ScIr3C in Pm-3m
functional: r²SCAN
magnetic moment: 0.00 μB/formula unit

Al7Co2Fe2 in C2/m
functional: HSE03
magnetic moment: 5.89 μB/formula unit